DFT results

We ran DFT (PBEsol) on delta-CsPbI3 in #62 and found that its unit cell volume (20 atoms) is 873.0 Å³.